Simulation summary

tetragonal cesium bromide (CsBr2) in I4/mmm, tetragonal by WC => unit cell volume (12 atoms) 504.4 Å³, volume per atom 42.04 Å³
triclinic Rh-Co-Ni-Ag compound Rh2CoNi5Ag4 in P1, triclinic by PET-OMat-S (machine-learned potential) => unit-cell volume (12 atoms) 164.9 Å³, volume per atom 13.74 Å³
cubic sodium antimonide (NaSb) in F-43m, cubic by DFT (PBEsol) => cell volume V (8 atoms) 324.3 Å³
Tl2PbTe2 in R3m by r2SCAN+rVV10 => volume of the conventional unit cell (hexagonal axes) 525.8 Å³, number of formula units Z 3
orthorhombic lithium niobium oxide (LiNb2O5) in Cmmm, orthorhombic by optB88-vdW => conventional cell volume (Z = 2) 197.7 Å³
rhombohedral Ir-Cu-Al compound Ir2CuAl4 in R-3m, rhombohedral by DFT (PBEsol) => unit cell volume (hexagonal axes, 21 atoms) 306.1 Å³
triclinic Cs4H4Se3SO16 in P1, triclinic by SevenNet-0 (machine-learned potential) => unit cell volume (28 atoms) 529.6 Å³
trigonal Mg-Ir-Sn compound MgIr2Sn2 in P-3m1, trigonal by DFT (PBEsol) => cell volume (Z = 1) 93.19 Å³, volume per atom 18.64 Å³
Rb2K3NaI6 in C2/m by r2SCAN+rVV10 => cell volume 1037 Å³, number of formula units Z 2
Y2Pt5Cu2Zn in P4/mbm by r2SCAN meta-GGA => unit cell volume (20 atoms) 330.4 Å³
rhombohedral bismuth scandium sulfide (BiScS3) in R3c, rhombohedral by r2SCAN+rVV10 => cell volume (hexagonal axes) 710.1 Å³, number of atoms in the cell 30
triclinic Na4Al3Si3O12(O2) in P1, triclinic by r2SCAN meta-GGA => unit cell volume 340.3 Å³, number of atoms in the cell 24
alpha-lead tin tetrafluoride in P4/nmm, tetragonal by rev-vdW-DF2 => unit cell volume (Z = 2) 194.4 Å³
orthorhombic copper iridium oxide (CuIr2O5) in Cmmm, orthorhombic by r2SCAN meta-GGA => unit cell volume (Z = 4) 369.0 Å³
monoclinic chromium tritelluride in P2_1/m, monoclinic by rev-vdW-DF2 => cell volume (Z = 2) 210.1 Å³
tetragonal KIn3As2Te2 in P-4m2, tetragonal by DFT (PBEsol) => unit cell volume (Z = 1) 278.9 Å³
orthorhombic Ba2OSe in Pnma, orthorhombic by r2SCAN+rVV10 => volume of the conventional unit cell 458.4 Å³, number of formula units Z 4
orthorhombic carborundum in I2_12_12_1, orthorhombic by DFT (PBEsol) => volume of the conventional unit cell (16 atoms) 173.6 Å³
Ti3Cu in P4/mmm by r2SCAN+rVV10 => volume of the conventional unit cell (4 atoms) 62.18 Å³, volume per atom 15.55 Å³
monoclinic sodium lithium strontium bromide (NaLiSrBr4) in Cm, monoclinic by PET-OMAD-S (machine-learned potential) => cell volume 428.7 Å³, number of formula units Z 2, volume per atom 30.62 Å³
Bi2SeS2 in R-3m by r2SCAN+D4 => unit-cell volume (hexagonal axes, 15 atoms) 411.0 Å³, volume per atom 27.40 Å³
BaAg2SiS2Te2 in C2 by SCAN+rVV10 => cell volume 428.5 Å³, number of formula units Z 2
B2SeS in R3m by r2SCAN meta-GGA => unit cell volume (hexagonal axes) 189.2 Å³, number of formula units Z 3, volume per atom 15.77 Å³
orthorhombic vanadium nickel phosphide (VNiP) in Pnma, orthorhombic by r2SCAN meta-GGA => unit-cell volume (Z = 4) 137.5 Å³
orthorhombic tungsten manganese boride (W2MnB2) in Immm, orthorhombic by r2SCAN meta-GGA => unit cell volume (10 atoms) 105.2 Å³, volume per atom 10.52 Å³
MgCdZnO3 in P3m1 by PBE+D3(BJ) => volume of the unit cell 65.79 Å³, number of formula units Z 1, volume per atom 10.96 Å³
GaCr3S6 in P3m1 by r2SCAN meta-GGA => conventional cell volume 737.6 Å³, number of atoms in the cell 40, volume per atom 18.44 Å³
InGa2Al2Sb4As in Cm by SevenNet-l3i5 (machine-learned potential) => conventional cell volume 597.1 Å³, number of formula units Z 2
monoclinic InAl3B2N6 in Cm, monoclinic by DFT (PBEsol) => conventional cell volume 280.4 Å³, number of formula units Z 2
CsBi2F7 in Cmmm by r2SCAN meta-GGA => cell volume V (Z = 2) 393.0 Å³, volume per atom 19.65 Å³
monoclinic Ca-Pd-Zn compound Ca8PdZn2 in C2/m, monoclinic by r2SCAN meta-GGA => cell volume V 683.3 Å³, number of formula units Z 2
AlB2-type ThAl2 by r2SCAN+rVV10 => unit cell volume (Z = 1) 69.83 Å³